Within r²SCAN+U, tetragonal ClF4MnRb2 (P4/mmm, No. 123) is found to have a conventional cell volume (8 atoms) of 197.1 Å³ and a volume per atom of 24.64 Å³.

Within r²SCAN+rVV10, In2SnF4 (I4/mmm) is found to have a volume of the unit cell of 250.9 Å³ and a number of atoms in the cell of 14.

Within DFT-r2SCAN, rhombohedral F3Sn (R-3, No. 148) is found to have a cell volume V (hexagonal axes, Z = 6) of 409.0 Å³.

AlB2AsPSb (Cm) was studied in DFT-HSE06, where its cell volume V (Z = 4) equals 416.8 Å³.

NaCl-type HLi was studied in PET-OMAD-S (machine-learned potential), where its unit-cell volume (8 atoms) equals 62.40 Å³ and its volume per atom equals 7.800 Å³.

Within PET-OMat-S (machine-learned potential), tetragonal AlIrTa (I4mm, No. 107) is found to have a unit-cell volume (6 atoms) of 92.82 Å³.

triclinic Fe2MnNiO6 (P-1, No. 2) was studied in PBE+U, where its unit-cell volume (20 atoms) equals 205.2 Å³.

rhombohedral GaI6Y (R3, No. 146) was studied in r²SCAN+rVV10, where its cell volume (hexagonal axes) equals 937.0 Å³ and its number of atoms in the cell equals 24.

Within DFT-PBE, KVTe2 (P-3m1) is found to have a volume of the unit cell (4 atoms) of 120.1 Å³.

Within r²SCAN+rVV10, monoclinic GaLaSe2 (P21/m, No. 11) is found to have a cell volume V of 197.0 Å³ and a number of atoms in the cell of 8.

Within r²SCAN+D3(BJ), monoclinic SSb4SeTe4 (Pm, No. 6) is found to have a cell volume V of 307.5 Å³, a number of atoms in the cell of 10 and a volume per atom of 30.75 Å³.

trigonal AgI6Sb (P-31c, No. 163) was studied in r²SCAN+rVV10, where its unit cell volume equals 587.0 Å³, its number of formula units Z equals 2 and its volume per atom equals 36.69 Å³.

monoclinic Ge2In4Sr3 (C2/m, No. 12) was studied in PET-OMat-S (machine-learned potential), where its conventional cell volume equals 528.9 Å³ and its number of formula units Z equals 2.

Within PBE+D3, hexagonal Ge3La5 (P63/mcm, No. 193) is found to have a volume of the unit cell of 469.8 Å³ and a number of atoms in the cell of 16.

elpasolite Br6Cs2NaSc was studied in r²SCAN+rVV10, where its cell volume equals 1322 Å³ and its number of atoms in the cell equals 40.

Fe2VO5 (C2/c) was studied in r²SCAN+U, where its cell volume equals 393.0 Å³ and its number of atoms in the cell equals 32.

Within DFT-PBEsol, monoclinic AsGaIn3P3 (Cm, No. 8) is found to have a volume of the conventional unit cell of 394.0 Å³ and a number of formula units Z of 2.

Within PET-OMat-S (machine-learned potential), orthorhombic Ca2CoCuN2 (Pmmm, No. 47) is found to have a conventional cell volume (Z = 1) of 90.81 Å³ and a volume per atom of 15.13 Å³.

rock-salt SnTe was studied in DFT-r2SCAN, where its unit cell volume equals 258.1 Å³, its number of formula units Z equals 4 and its volume per atom equals 32.26 Å³.

Within r²SCAN-L, tetragonal AgAl3Y4 (I4/mmm, No. 139) is found to have a unit cell volume of 375.7 Å³ and a number of atoms in the cell of 16.

tetragonal GaLiTe2 (P-4m2, No. 115) was studied in DFT-PBEsol, where its volume of the unit cell (4 atoms) equals 115.6 Å³.

D022-type AlNi3 was studied in SevenNet-0 (machine-learned potential), where its volume of the unit cell equals 90.78 Å³ and its number of atoms in the cell equals 8.

Within GAM, orthorhombic Ag2Cs2Se4Zr (C222, No. 21) is found to have a volume of the unit cell (Z = 2) of 641.4 Å³.

Hf3SiO8 (Immm) was studied in PET-OMAD-S (machine-learned potential), where its unit cell volume (Z = 2) equals 268.2 Å³ and its volume per atom equals 11.18 Å³.